Compound  Space group  Case  Method  Remark  Result
monoclinic hafnium oxide  -  Ti_Hf–Al_Hf center  HSE06 hybrid DFT  the host may rearrange around Al_Hf–Ti_Hf(+1); the host may rearrange around Al_Hf(+1)  binding energy Eb (energy cost of separating the pair) for (Al_Hf–Ti_Hf)^+ formed from Al_Hf^+ + Ti_Hf^0 0.24 eV
quartz (silica)  P3221, trigonal  O_i–C_Si center  r2SCAN meta-GGA  the host may rearrange around C_Si–O_i(+2)  binding energy Eb (energy cost of separating the pair) for (C_Si–O_i)^2+ formed from C_Si^+ + O_i^+ 1.53 eV
α-Al2O3  R-3c  C on Al's site next to interstitial O  HSE06 hybrid DFT  the host may rearrange around C_Al–O_i(+3); the host may rearrange around O_i(+2)  binding energy Eb (energy cost of separating the pair) for Fermi level at the valence band maximum 0.95 eV
sinoite (disilicon dinitride oxide)  -  F_O–Al_Si center  HSE06 hybrid DFT  -  binding energy Eb (energy cost of separating the pair) for (Al_Si–F_O)^0 formed from Al_Si^- + F_O^+ 1.57 eV; binding energy Eb (energy cost of separating the pair) for (Al_Si–F_O)^2- formed from Al_Si^- + F_O^- -0.43 eV
ordered Hf0.5Zr0.5O2  Pc, monoclinic  Sr_Hf–Al_Zr center, an ordered alloy  HSE06 hybrid DFT  -  binding energy Eb (energy cost of separating the pair) for (Al_Zr–Sr_Hf)^3- formed from Al_Zr^- + Sr_Hf^2- -0.03 eV
rock-salt magnesium oxide  -  H_i–N_O center  HSE06 hybrid DFT  N_O–H_i(+4) may not be converged  binding energy Eb (energy cost of separating the pair) for (N_O–H_i)^4+ formed from N_O^3+ + H_i^+ -0.60 eV
zinc-blende aluminum arsenide  -  Te_As–O_As center  HSE06 hybrid DFT  -  binding energy Eb (energy cost of separating the pair) for (O_As–Te_As)^2+ formed from O_As^+ + Te_As^+ -0.19 eV
hexagonal lanthanum oxide  P-3m1, trigonal  Vac_La–Ge_La center  HSE06 hybrid DFT  some electrons of Ge_La–v_La(-6) may be the host's own; Ge_La–v_La(-6) may not be converged; Ge_La–v_La can rearrange into a lower defect; the host may rearrange around Ge_La–v_La(-6)  binding energy Eb (energy cost of separating the pair) for (Ge_La–Vac_La)^6- formed from Ge_La^3- + Vac_La^3- -0.72 eV
wurtzite zinc oxide  -  Vac_O–In_Zn center  PBE0  -  binding energy Eb (energy cost of separating the pair) for (In_Zn–Vac_O)^3+ formed from In_Zn^+ + Vac_O^2+ -1.29 eV; binding energy Eb (energy cost of separating the pair) for (In_Zn–Vac_O)^+ formed from In_Zn^+ + Vac_O^0 0.57 eV
zinc-blende Si0.5Ge0.5  -  Vac_Ge–C_Si center, an ordered alloy  HSE06 hybrid DFT  C_Si–v_Ge(0) can rearrange into a lower defect; C_Si(0) can rearrange into a lower defect; v_Ge(0) can rearrange into a lower defect  binding energy Eb (energy cost of separating the pair) for Fermi level at the valence band maximum 0.27 eV; binding energy Eb (energy cost of separating the pair) for neutral defects 0.27 eV
wurtzite aluminum nitride  -  Sc_Al–Sc_Al center  PBE0  -  binding energy Eb (energy cost of separating the pair) for (Sc_Al–Sc_Al)^0 formed from Sc_Al^0 + Sc_Al^0 -0.01 eV
beta-Ga2O3  C2/m  N on O's site next to Zn on Ga's site  HSE06 hybrid DFT  -  binding energy Eb (energy cost of separating the pair) for (N_O–Zn_Ga)^3+ formed from N_O^4+ + Zn_Ga^- 1.81 eV; binding energy Eb (energy cost of separating the pair) for (N_O–Zn_Ga)^2+ formed from N_O^2+ + Zn_Ga^0 1.49 eV; binding energy Eb (energy cost of separating the pair) for (N_O–Zn_Ga)^0 formed from N_O^+ + Zn_Ga^- 0.51 eV; binding energy Eb (energy cost of separating the pair) for (N_O–Zn_Ga)^- formed from N_O^0 + Zn_Ga^- -0.07 eV; binding energy Eb (energy cost of separating the pair) for (N_O–Zn_Ga)^2- formed from N_O^- + Zn_Ga^- -0.73 eV
4H-silicon carbide  P63mc, hexagonal  O_i–O_C center  HSE06 hybrid DFT  -  binding energy Eb (energy cost of separating the pair) for (O_C–O_i)^2+ formed from O_C^2+ + O_i^0 1.01 eV; binding energy Eb (energy cost of separating the pair) for (O_C–O_i)^0 formed from O_C^0 + O_i^0 4.63 eV
hexagonal gallium nitride  -  N_i–Ge_Ga center  HSE06 hybrid DFT  -  binding energy Eb (energy cost of separating the pair) for (Ge_Ga–N_i)^2+ formed from Ge_Ga^+ + N_i^+ -0.67 eV; binding energy Eb (energy cost of separating the pair) for (Ge_Ga–N_i)^+ formed from Ge_Ga^+ + N_i^0 0.17 eV; binding energy Eb (energy cost of separating the pair) for (Ge_Ga–N_i)^0 formed from Ge_Ga^+ + N_i^- 0.97 eV
diamond cubic Si  Fd-3m  C on Si's site next to In on Si's site  HSE06 hybrid DFT  -  binding energy Eb (energy cost of separating the pair) for Fermi level at the valence band maximum 0.66 eV; binding energy Eb (energy cost of separating the pair) for Fermi level in the middle of the gap 0.69 eV; binding energy Eb (energy cost of separating the pair) for Fermi level at the conduction band minimum 0.69 eV; binding energy Eb (energy cost of separating the pair) for neutral defects 0.66 eV
bixbyite In2O3  Ia-3  Ge on In's site next to N on O's site  HSE06 hybrid DFT  the host may rearrange around Ge_In–N_O(+5); Ge_In–N_O(+5) may not be converged  binding energy Eb (energy cost of separating the pair) for (Ge_In–N_O)^5+ formed from Ge_In^+ + N_O^4+ -0.92 eV